Calculated properties

B2 CaPd | r²SCAN | volume of the unit cell: 43.02 Å³ | number of atoms in the cell: 2 | volume per atom: 21.51 Å³
monoclinic Mg2LaNbO6 (C2/m) | r²SCAN | conventional cell volume: 268.3 Å³ | number of atoms in the cell: 20
tetragonal LaNi2Ge2 (I4/mmm) | PET-OMat-S (machine-learned potential) | unit cell volume: 175.2 Å³ | number of atoms in the cell: 10
orthorhombic HgSn3Te3Se (Amm2) | r²SCAN | cell volume V (Z = 2): 504.4 Å³
NaFe4In2SbO12 (R3) | r2SCAN+U | cell volume V (hexagonal axes, 60 atoms): 668.4 Å³
HfNb2TiSi8 (Amm2) | SevenNet-l3i5 (machine-learned potential) | unit-cell volume (24 atoms): 365.9 Å³
tetragonal Sc5Ag4Cd (P4/mmm) | PET-OMat-S (machine-learned potential) | unit cell volume: 207.0 Å³ | number of atoms in the cell: 10
tetragonal Pt2AgZn (P4/mmm) | PET-OMat-S (machine-learned potential) | volume of the conventional unit cell: 62.33 Å³ | number of atoms in the cell: 4
rhombohedral Ti4Ir2Co (R-3m) | r²SCAN | unit-cell volume (hexagonal axes): 335.1 Å³ | number of formula units Z: 3
antifluorite lithium oxide | MACE-MPA-0 (machine-learned potential) | volume of the conventional unit cell: 101.4 Å³ | number of atoms in the cell: 12
cubic pyrochlore bismuth pyrotitanate | HSE | unit cell volume: 1089 Å³ | number of formula units Z: 8
orthorhombic Ga3P2As (F222) | GGA-PBE | cell volume V: 522.2 Å³ | number of atoms in the cell: 24
rhombohedral ordered Ge0.125Si0.875 (R3) | SCAN | conventional cell volume (hexagonal axes, 24 atoms): 443.5 Å³
Ga4Al2AsSb5 (Cm) | GGA-PBEsol | unit cell volume: 666.9 Å³ | number of formula units Z: 2 | volume per atom: 27.79 Å³
monoclinic Ba2HfNbTe6 (P21) | r²SCAN | volume of the conventional unit cell (Z = 4): 1415 Å³
tetragonal TaCuSi2 (P4/nmm) | MS-B86bl | conventional cell volume: 110.7 Å³ | number of atoms in the cell: 8 | volume per atom: 13.84 Å³
orthorhombic Mo2Pd5Ir (Amm2) | r2SCAN+SOC | cell volume (16 atoms): 236.5 Å³ | volume per atom: 14.78 Å³
W2SeSTe2 (Pm) | optPBE-vdW | unit-cell volume: 283.4 Å³ | number of formula units Z: 2
rhombohedral nickel carbide (R-3c) | rev-vdW-DF2 | unit cell volume (hexagonal axes, 24 atoms): 233.3 Å³
orthorhombic ordered GaAs0.5Sb0.5 (Pmn21) | r²SCAN | cell volume V: 205.3 Å³ | number of atoms in the cell: 8 | volume per atom: 25.66 Å³
orthorhombic Rb2CuAgH4 (Fddd) | r²SCAN | cell volume V (64 atoms): 1219 Å³ | volume per atom: 19.04 Å³
tetragonal Ge5Si (I-4m2) | SevenNet-l3i5 (machine-learned potential) | cell volume V (12 atoms): 277.2 Å³
tetragonal Hg2ZnSe2Te (I-4m2) | GGA-PBEsol | cell volume: 338.8 Å³ | number of atoms in the cell: 12
cubic NaScIn2F6 (Fm-3m) | r²SCAN | unit cell volume (Z = 4): 630.0 Å³